| compound | space group | method | result |
|---|---|---|---|
| PaH2Te | Pmmn | DFT (r2SCAN) | E above hull 0.0 meV atom⁻¹; cohesive energy Ec 4.08 eV atom⁻¹; electronic density of states at the Fermi level N(EF) 0.09 per eV per atom; unrenormalized Sommerfeld coefficient γ0 0.84 mJ/(mol K²); theoretical density 9.61 g cm⁻³; DFT+SOC formation energy -0.754 eV atom⁻¹ |
| La4FeOS6 | Cm | DFT (r2SCAN) | constant-volume heat capacity at 50 K 84 J/(mol K); constant-volume heat capacity at 100 K 175 J/(mol K); constant-volume heat capacity at 200 K 252 J/(mol K); constant-volume heat capacity at 298 K 276 J/(mol K); constant-volume heat capacity at 600 K 293 J/(mol K); constant-volume heat capacity at 1000 K 298 J/(mol K) |